Simulation summary

With r²SCAN+rVV10, we obtain for monoclinic Sr3La2PuTe6 (C2/m, #12) a total spin moment of 0.00 μB/formula unit. Calculations on triclinic Li3LuV4O12 (P1, #1) with PBE+U (remark: another spin order may be lower) yield a magnetic moment of 2.0 μB per formula unit. Calculations on CaIrO3 (Cmcm) with BLYP (remark: in its own antiferromagnetic order) yield a magnetic moment of 0.00 μB per formula unit. Calculations on hexagonal LaPd6Sn4 (P-6m2, #187) with r2SCAN meta-GGA yield a net magnetic moment of 0.00 μB per formula unit. With DFT (PBEsol), we obtain for tetragonal YZr2Co3 (P4/mmm, #123) (remark: doubtful) a net moment of 1.33 μB per formula unit. With r2SCAN meta-GGA, we obtain for hexagonal GdCo2Ga3 (P6/mmm, #191) a net moment of 0.86 μB per formula unit. With r2SCAN meta-GGA, we obtain for c-Hf3N4 a magnetic moment of 0.00 μB per formula unit. Calculations on tetragonal Zn3Te2I2 (I-42d, #122) with r²SCAN+rVV10 yield a net magnetic moment per formula unit of 0.00 μB. With r2SCAN meta-GGA, we obtain for tetragonal Cs2Al[B(OH)4](OH)4 (P4_2/n, #86) a magnetic moment of 0.00 μB/formula unit. Calculations on triclinic MnMo2F12 (P-1, #2) with r²SCAN+U+rVV10 yield a net magnetic moment of 0.00 μB/formula unit. With r2SCAN meta-GGA, we obtain for tetragonal EuMg2Au2 (I4/mmm, #139) (remark: another spin order may be lower) a net magnetic moment of 7.27 μB per formula unit. With r2SCAN meta-GGA, we obtain for Ba2HgSi (Fm-3m) a net moment of 0.00 μB/formula unit. With r2SCAN meta-GGA, we obtain for orthorhombic Ba6Gd2Te3O18 (Immm, #71) (remark: the magnetic order is undecided) a magnetic moment of 0.00 μB/formula unit. With DFT (PBEsol), we obtain for MgCu4Sn-type YMgNi4 a magnetic moment of 0.00 μB per formula unit. With r2SCAN meta-GGA, we obtain for monoclinic CuBeGaSe3 (Cc, #9) a net magnetic moment of 0.00 μB per formula unit. Calculations on Mg3NiO4 (Pm-3m) with HSE06 hybrid DFT yield a total magnetic moment of 0.00 μB per formula unit.